Computed values

tetragonal Co1 Cr1 Ir6 in P4/mmm | DFT (r2SCAN) | number of 3d electrons per chromium atom in filled states: 5.0 | band center ε_3d − E_F of occupied Cr states: -2.46 eV | number of 3d electrons per cobalt atom in filled states: 7.6 | band center ε_3d − E_F of occupied Co states: -2.66 eV | number of 5d electrons per iridium atom in filled states: 7.9 | band center ε_5d − E_F of occupied Ir states: -3.67 eV
Sc5NCl8 in C2/m | DFT (r2SCAN) | number of 3d electrons per scandium atom in filled states: 1.6 | band center ε_3d − E_F of occupied Sc states: -3.41 eV | number of 2p electrons per nitrogen atom in filled states: 4.2 | band center ε_2p − E_F of occupied N states: -4.66 eV | number of 3p electrons per chlorine atom in filled states: 5.4 | band center ε_3p − E_F of occupied Cl states: -5.95 eV
orthorhombic Br4 Os1 in Pbca | r2SCAN+rVV10 | number of 5d electrons per osmium atom in filled states: 6.4 | osmium 5d band centre (filled states only, valence band top at zero): -3.17 eV | number of 4p electrons per bromine atom in filled states: 5.2 | bromine 4p band centre (filled states only, valence band top at zero): -3.17 eV
Sc4BiS2 in Cmcm | DFT (r2SCAN) | number of 3p electrons per sulfur atom in filled states: 4.7 | band center ε_3p − E_F of occupied S states: -5.60 eV
SmRu4Sn6 in I-42m | DFT (r2SCAN) | number of 5p electrons per tin atom in filled states: 2.5 | band center ε_5p − E_F of occupied Sn states: -2.76 eV
Zr3Fe in Pnma | DFT (r2SCAN) | number of 4d electrons per zirconium atom in filled states: 3.1 | band center ε_4d − E_F of occupied Zr states: -1.71 eV | number of 3d electrons per iron atom in filled states: 7.0 | band center ε_3d − E_F of occupied Fe states: -1.86 eV
triclinic O10 Tl1 V4 in P1̄ | r2SCAN+U | number of 2p electrons per oxygen atom in filled states: 4.7 | oxygen 2p band centre (filled states only, valence band top at zero): -4.08 eV
C6H9N3O5 in P-1 | r2SCAN+rVV10 | number of 2p electrons per nitrogen atom in filled states: 3.7 | nitrogen 2p band centre (filled states only, valence band top at zero): -4.92 eV